crystal	symmetry	theory	vibrational entropy S$_{vib}$ at T = 50 K [J/(mol K)]	vibrational entropy S$_{vib}$ at T = 100 K [J/(mol K)]	vibrational entropy S$_{vib}$ at T = 200 K [J/(mol K)]	vibrational entropy S$_{vib}$ at T = 298 K [J/(mol K)]	vibrational entropy S$_{vib}$ at T = 600 K [J/(mol K)]	vibrational entropy S$_{vib}$ at T = 1000 K [J/(mol K)]
LaNiBN	P4/nmm, No. 129	DFT-r2SCAN	6.0	24.4	62.0	91.6	153.2	202.0
B19 NbPt	-	DFT-r2SCAN	6.2	23.8	52.0	70.6	104.6	130.0